Formula  Space group  Theory  Remark  Result
ScGeO  P4/nmm, no. 129  r²SCAN  -  spectral position of the reflectivity minimum 740 nm; dip reflectivity R_dip 41 %
CsCl-type MnHg  Pm-3m  r²SCAN  -  closest Mn–Hg contact distance 2.87 Å
21H-SiC  -  r²SCAN  -  average LO phonon energy 121 meV
tetragonal copper dialuminide (101)/orthorhombic SrSn(001)  -  r2SCAN+rVV10  -  work per unit area to separate the interface into two free surfaces 1.51 J/m^2; closest atomic contact across the interface 2.58 Å; V_CPD 1.25 eV
LiScVF6 (lithium scandium vanadium fluoride)  P42nm, no. 102  r2SCAN+U shifted to the HSE06 gap  -  n(0) 1.52; high-frequency dielectric constant 2.31; refractive index at a wavelength of 589 nm 1.54; Δn (long-wavelength limit) 0.033; birefringence at 589 nm 0.036; Abbe no. 38
CuGaSnSe4  I-4  r2SCAN+rVV10  -  Pugh's ratio B/G 1.76; longitudinal speed of sound 3.69 km s⁻¹; transverse elastic wave velocity vt 2.10 km s⁻¹; Debye velocity 2.34 km s⁻¹; Debye temperature TD 239 K; minimum phonon thermal conductivity 0.52 W/(m·K)
Zn3BeTe4 (zinc beryllium telluride)  P-43m, no. 215  r2SCAN+rVV10  -  Pugh's ratio B/G 1.90; longitudinal speed of sound 4.06 km s⁻¹; transverse elastic wave velocity vt 2.26 km s⁻¹; Debye velocity 2.51 km s⁻¹; Debye temperature TD 251 K; minimum phonon thermal conductivity 0.54 W/(m·K)
Ca3Zn2Ga  P4/mmm  r²SCAN  -  EFG Vzz (Zn) 1.15 ×10²¹ V/m²; EFG asymmetry parameter η at the Zn site 0.00; magnitude of e²qQ/h at the Zn site 3.38 MHz; max. NQR freq. (Zn) 1.01 MHz; EFG Vzz (Ga) -2.80 ×10²¹ V/m²; EFG asymmetry parameter η at the Ga site 0.00
Ba-Mg-Au-Bi compound Ba2MgAu3Bi4  P-4m2, no. 115  r2SCAN+rVV10  -  interband imaginary permittivity ε″ at 0.5 eV 21; interband imaginary permittivity ε″ at 0.75 eV 20; interband imaginary permittivity ε″ at 1 eV 10; interband imaginary permittivity ε″ at 1.25 eV 13; interband imaginary permittivity ε″ at 1.5 eV 19; interband imaginary permittivity ε″ at 2 eV 18
Na2CeAcTe4 (sodium cerium actinium telluride)  P2/m, no. 10  r2SCAN+rVV10  -  total magnetic moment per atom 0.00 μB per atom
V7(PO4)6  P-1, no. 2  r2SCAN+U  -  energy above the ground-state hull 11 meV atom⁻¹; density ρ 3.72 g/cm3
Zr–Sc–O–N glass (34.1 at.% Zr, 5.1 at.% Sc, 31 at.% O and 29.8 at.% N)  -  r2SCAN+rVV10  a learned potential made the glass  cv (harmonic, 100 K) 0.172 kJ/(kg K); cv (harmonic, 150 K) 0.271 kJ/(kg K); cv (harmonic, 200 K) 0.347 kJ/(kg K); cv (harmonic, 250 K) 0.404 kJ/(kg K); cv (harmonic, 300 K) 0.444 kJ/(kg K); cv (harmonic, 400 K) 0.496 kJ/(kg K)
AcLuO2Se  C2/m  r²SCAN  -  direction-averaged hole mass mh (harmonic mean) 1.157 m0; highest phonon frequency at q = 0 for the cell used in the calculation 511.6 1/cm; mixing energy relative to Ac2O2Se and Lu2O2Se in the P-3m1 structure 73.84 meV atom⁻¹
CaMnAs2O7  P21/c, no. 14  r2SCAN+U  -  C46 -15.3 GPa
GeSiSbSe glass (atomic ratio Ge:Si:Sb:Se = 20:16:7:57)  -  r2SCAN+rVV10  a learned potential made the glass  cv (harmonic, 500 K) 0.334 kJ/(kg K); cv (harmonic, 600 K) 0.337 kJ/(kg K)
SrVFeP2 (strontium vanadium iron phosphide)  I-4m2, no. 119  r²SCAN  doubtful  shear sound speed (polycrystalline) 2.749 km s⁻¹; Debye temperature from elastic constants 345.1 K